Simulation summary

Within r2SCAN+rVV10, a SrPd<sub>2</sub> (110) [Fd-3m]/HfSiO<sub>4</sub> (101) [I4<sub>1</sub>/amd] stack is found to have a shortest distance across of 2.43 Å and an interface dipole of 0.242 eV.
the CaSn<sub>0.5</sub>Zr<sub>0.5</sub>O<sub>3</sub>–K<sub>0.5</sub>Ag<sub>0.5</sub>Ta<sub>0.5</sub>Sb<sub>0.5</sub>O<sub>3</sub> heterointerface on a (001) K<sub>0.5</sub>Ag<sub>0.5</sub>Ta<sub>0.5</sub>Sb<sub>0.5</sub>O<sub>3</sub> substrate was studied in a dielectric-dependent hybrid+SOC (remark: this method failed a lab check: barrier for electrons), where its electron barrier from the first layer into the second equals -1.482 eV.
Within hybrid DFT (HSE06), Pb<sub>4</sub>C<sub>3</sub>Ge [I-42m, No. 121] is found to have a density of states within about 0.2 eV of the Fermi level of 0.032 states/eV per atom.
Within DFT (r2SCAN), Hf3Ru3GeAs2 [P-62m] is found to have an elastic constant (C11) of 339 GPa, an elastic constant (C12) of 138 GPa, an elastic constant (C13) of 157 GPa, an elastic constant (C33) of 306 GPa and an elastic constant (C44) of 94.9 GPa.
V<sub>3</sub>B<sub>2</sub>/SiGe (100) was studied in r2SCAN with HSE06 band edges (remark: this method failed its lab check), where its electron barrier equals 0.67 eV and its hole barrier equals 0.36 eV.
Within DFT (r2SCAN), TlAcNb2O7 [P4/mmm] is found to have an electron effective mass of 0.58 electron masses.
Within r2SCAN+rVV10, C<sub>23</sub>H<sub>13</sub>Cl<sub>2</sub>NO [P-1, No. 2] is found to have a quadrupole coupling size (N) of 3.83 MHz and a highest NQR line (N) of 2.91 MHz.
A Pd-on-Cu substitution (Pd<sub>Cu</sub>) in CuRh<sub>2</sub>Nb [P4/mmm, No. 123] (1 out of 8) was studied in vdW-DF2 (remark: doubtful: it includes the strain energy of another functional's geometry), where its substitution energy equals -0.26 eV.
Within r2SCAN+U+rVV10, HgCo12Si16O41Cl8 [Cm] is found to have a formation energy of -2.32 eV per atom.
YAgPo<sub>2</sub> [Imma, No. 74] was studied in PET-MAD-S 1.6 (machine-learned potential), where its highest zone-centre vibration of the computed cell equals 145.1 cm⁻¹ and its energy relative to the R-3m order equals 32.62 meV/atom.
zinc manganese plutonium oxide (Zn2MnPuO6) [#15] was studied in r2SCAN+U, where its volume equals 12.4 Å³ per atom.
In<sub>2</sub>CdCu<sub>2</sub>Se<sub>5</sub> [Cm, No. 8] was studied in PBEsol with ACBN0's U's, where its mean U of the most electronegative anion's p shell by ACBN0 equals 2.8 eV.
a (210)-oriented Bi<sub>2</sub>Ca<sub>2</sub>Ba<sub>2</sub>O surface [I4/mmm, No. 139] (outermost layer Bi2Ca2Ba2O, subsurface Bi2Ca2Ba2O, from the bulk band edges) was studied in hybrid DFT (HSE06), where its surface ionization energy equals 3.41 eV.
double perovskite FeMn<sub>2</sub>SbO<sub>6</sub> was studied in r2SCAN+U, where its formation energy equals -1.83 eV per atom.
Within r2SCAN+rVV10, the (001) surface of Ag2MgTiSe4 [I-4] (ending in half a plane of AgMg over 2 Se, from the bulk band edges) is found to have a surface electron affinity of 5.21 eV.
Zn<sub>2</sub>Ca<sub>2</sub>Ge [C2/m, No. 12] was studied in DFT (r2SCAN), where its elastic constant (C11) equals 87.9 GPa, its elastic constant (C12) equals 30.9 GPa, its elastic constant (C13) equals 24.8 GPa, its elastic constant (C22) equals 92.8 GPa, its elastic constant (C23) equals 33.1 GPa and its elastic constant (C33) equals 81.7 GPa.
InYSiGeO<sub>7</sub> [P1, No. 1] was studied in SevenNet-0+D3(BJ) (machine-learned potential), where its transverse speed of sound in a polycrystal equals 3.114 km/s and its elastic Debye temperature equals 440.9 K.
Within DFT (r2SCAN), AlV<sub>2</sub>C MAX phase [P6<sub>3</sub>/mmc, No. 194] (T = 600 K) is found to have a median free path (heat carriers) of 32 nm, a median speed (heat carriers) of 3.4 km/s and a median lifetime (heat carriers) of 9.1 ps.
Electrons in C16H24AgKN4O12 [I4/m] was studied in HSE06+SOC (remark: The electrons are so heavy that they may hop rather than move in bands, which the calculation assumes), where its Seebeck coefficient at 600 K (doping 1e+18 per cm³) equals -709 μV/K, its Seebeck coefficient at 600 K (doping 1e+19 per cm³) equals -511 μV/K and its Seebeck coefficient at 600 K (doping 1e+20 per cm³) equals -310 μV/K.
Within DFT (r2SCAN), TaZr<sub>3</sub>C<sub>2</sub>N<sub>2</sub> [R-3m, No. 166] (under biaxial strain of +2% in the (0001) plane) is found to have a lattice constant a of 3.307 Å, a lattice constant c of 31.36 Å, a density of 8.495 g/cm³, a mean distance to the nearest neighbour of 2.297 Å, a shortest distance from Zr to its first shell of neighbours of 2.303 Å and a longest distance from Zr to its first shell of neighbours of 2.361 Å.
Within hybrid DFT (HSE06), the (11-20) surface of CdInPSe [R3m] (ending in CdInPSe over CdInPSe, from the bulk band edges) is found to have a surface ionization energy of 5.87 eV.
Within DFT (r2SCAN), Cu<sub>4</sub>RhCa [F-43m, No. 216] is found to have a field gradient Vzz (Ca) of 0.00 ×10²¹ V/m², a field gradient Vzz (Rh) of 0.00 ×10²¹ V/m², a field gradient Vzz (Cu) of -1.83 ×10²¹ V/m², a field gradient's asymmetry (Cu) of 0.00, a quadrupole coupling size (Cu) of 9.75 MHz and a highest NQR line (Cu) of 4.87 MHz.
Within DFT (r2SCAN), Bi<sub>2</sub>GdO<sub>4</sub>At [P4/mmm, No. 123] is found to have a mean Bader charge (Gd) of 2.21 e, a mean Bader charge (Bi) of 1.80 e, a mean Bader charge (O) of -1.31 e and a mean Bader charge (At) of -0.58 e.
a (10-2)-oriented Bi<sub>2</sub>Br<sub>5</sub>Cl surface [Pm, No. 6] was studied in r2SCAN+rVV10 (remark: perhaps lowered by a distortion), where its surface energy equals 0.21 J/m².
AgNaKBr<sub>3</sub> [P2<sub>1</sub>/m, No. 11] was studied in r2SCAN+rVV10, where its formation energy equals -1.37 eV per atom.
YNbO2(SeO3)2 [Cmce] was studied in DFT (r2SCAN) (remark: has imaginary modes), where its electronic permittivity equals 4.12, its refractive index equals 2.03, its birefringence equals 0.250, its reflectance below the gap equals 0.115, its electronic polarisability equals 19.8 Å³ per formula unit and its highest polar longitudinal frequency equals 858 cm-1.
ScAgTe<sub>2</sub> [P-42<sub>1</sub>m, No. 113] was studied in r2SCAN+rVV10 shifted to the HSE06 gap, where its refractive index at long wavelengths equals 3.45, its electronic permittivity equals 11.9, its refractive index at 589 nm equals 5.76, its birefringence at long wavelengths equals 0.114, its birefringence at 589 nm equals 1.212 and its onset of direct absorption at 1 per μm equals 1.49 eV.
Pd<sub>3</sub>P<sub>2</sub>Se<sub>6</sub>S<sub>2</sub> [P-3m1, No. 164] (T = 300 K) was studied in r2SCAN+rVV10, where its lattice thermal conductivity equals 1.7 W/(m K), its isotopically pure lattice thermal conductivity equals 1.7 W/(m K), its lattice thermal conductivity in 100 nm grains equals 1.1 W/(m K), its lattice thermal diffusivity equals 1.1 mm²/s, its isochoric heat capacity equals 1.50 MJ/(m³ K) and its heat capacity weighted anharmonic linewidth percent of frequency equals 1.0.
Within hybrid DFT (HSE06), a (010)-oriented Cd<sub>4</sub>OS<sub>3</sub> surface [Pmn2<sub>1</sub>, No. 31] (outermost layer Cd<sub>2</sub>S<sub>2</sub>, subsurface CdO, from the bulk band edges) is found to have a surface ionization energy of 6.83 eV.
V<sub>2</sub>MnAg<sub>2</sub>BaO<sub>8</sub> [P-3, No. 147] was studied in r2SCAN+U, where its field gradient Vzz (Mn) equals -1.37 ×10²¹ V/m², its field gradient's asymmetry (Mn) equals 0.00, its quadrupole coupling size (Mn) equals 11.0 MHz, its highest NQR line (Mn) equals 3.29 MHz, its field gradient Vzz (V) equals 0.186 ×10²¹ V/m² and its field gradient's asymmetry (V) equals 0.00.
Ca<sub>8</sub>Sb<sub>4</sub>H<sub>2</sub>O [I4/mmm, No. 139] was studied in DFT (r2SCAN) (remark: has imaginary modes; without LO-TO splitting), where its highest zone-center phonon equals 1043 cm⁻¹.
Within DFT (r2SCAN), Co<sub>3</sub>Mn [P-6m2, No. 187] is found to have a states at the Fermi level per eV per atom of its element (Mn 3d) of 0.34 and a states at the Fermi level per eV per atom of its element (Co 3d) of 0.83.